With r²SCAN with spin–orbit coupling, we obtain for CuMnVO4 (space group Cmcm) a magnetocrystalline energy of 0.031 meV per magnetic atom.

Calculations on YCrBr6 (space group C2) with r²SCAN with spin–orbit coupling yield a magnetocrystalline energy of 0.011 meV per magnetic atom and a spin part of the magnetisation of 0.14 T.